{"compound": "amorphous Ga95In5 oxide", "method": "r²SCAN+rVV10", "remark": "a learned potential made the glass", "vibrational entropy at 300 K [k_B per atom]": 2.29, "zero-point energy [meV/atom]": 71.0}
{"compound": "Fe3Pd3Pt2", "space_group": "Pmmm", "method": "r²SCAN", "energy above hull [meV/atom]": 16, "cohesive energy [eV/atom]": 4.94, "states at Fermi level [per eV per atom]": 0.53, "unenhanced Sommerfeld coefficient [mJ/(mol K²)]": 9.92, "density [g/cm³]": 12.86, "formation energy with spin-orbit coupling [eV/atom]": -0.225}
{"compound": "SrNi2In", "space_group": "R-3m", "method": "r²SCAN", "energy above hull [meV/atom]": 82, "cohesive energy [eV/atom]": 3.57, "states at Fermi level [per eV per atom]": 0.67, "unenhanced Sommerfeld coefficient [mJ/(mol K²)]": 6.28, "density [g/cm³]": 6.11}
{"compound": "GaCuTa₄C₂", "space_group": "P-6m2", "method": "r²SCAN", "energy above hull [meV/atom]": 114, "cohesive energy [eV/atom]": 7.17, "states at Fermi level [per eV per atom]": 0.40, "unenhanced Sommerfeld coefficient [mJ/(mol K²)]": 7.60, "density [g/cm³]": 13.12, "formation energy with spin-orbit coupling [eV/atom]": -0.450}
{"compound": "AgAsSeO₆", "space_group": "P312", "method": "r²SCAN", "vibrational entropy (50 K) [J/(mol K)]": 18.0, "vibrational entropy (100 K) [J/(mol K)]": 47.7, "vibrational entropy (200 K) [J/(mol K)]": 108.9, "vibrational entropy (298 K) [J/(mol K)]": 164.7, "vibrational entropy (600 K) [J/(mol K)]": 294.3, "vibrational entropy (1000 K) [J/(mol K)]": 402.3}
{"compound": "FeDyO₃ orthoferrite", "method": "harmonic phonons (r²SCAN+U, with PBEsol+U's Born charges)", "ratio of the lowest phonon gap's upper edge to its lower (1 if there is no gap) by r2SCAN+U": 1.06, "zero-point energy by r2SCAN+U [meV per atom]": 61.4, "vibrational entropy at 298 K by r2SCAN+U [J/(mol K)]": 101.5, "harmonic heat capacity at 298 K by r2SCAN+U [J/(mol K)]": 99.0}
{"compound": "Hg₃Ni₂Y₃", "space_group": "P-62m", "method": "PBEsol+DMFT", "electronic heat capacity coefficient γ [mJ/(mol K²)]": 12.680}
{"compound": "Mn2MoN", "space_group": "R3m", "system": "-2% biaxial strain in the (11-20) plane", "method": "PBEsol+DMFT", "electronic heat capacity coefficient γ [mJ/(mol K²)]": 20.084}
{"compound": "ZnCoSc", "space_group": "Imma", "method": "PBEsol+DMFT", "electronic heat capacity coefficient γ [mJ/(mol K²)]": 5.535}
{"compound": "CaB4O6F2", "space_group": "P-1", "method": "r²SCAN", "vibrational entropy (50 K) [J/(mol K)]": 16, "vibrational entropy (100 K) [J/(mol K)]": 51, "vibrational entropy (200 K) [J/(mol K)]": 121, "vibrational entropy (298 K) [J/(mol K)]": 182, "vibrational entropy (600 K) [J/(mol K)]": 338, "vibrational entropy (1000 K) [J/(mol K)]": 481}
{"compound": "TiCo2Cu", "space_group": "P4/mmm", "method": "PBEsol+DMFT", "electronic heat capacity coefficient γ [mJ/(mol K²)]": 26.288}
{"compound": "Ni₁₅Sb₂As₄", "space_group": "P6₃cm", "system": "element: Sb", "method": "a learned potential, harmonic, on a structure that the potential relaxed and DFT didn't", "ratio of the lowest phonon gap's upper edge to its lower (1 if there is no gap) by a learned potential": 1, "zero-point energy by a learned potential [meV per atom]": 32.3, "vibrational entropy at 298 K by a learned potential [J/(mol K)]": 691, "mean frequency of Sb's vibrations by a learned potential [cm⁻¹]": 158, "root-mean-square displacement of Sb along one axis at 298 K by a learned potential [Å]": 0.0851}